Simulation summary

rhombohedral La2CuPdO6 in #148
functional: r²SCAN
Js: 0.096 T
degree of spin polarisation at the Fermi energy: -100 %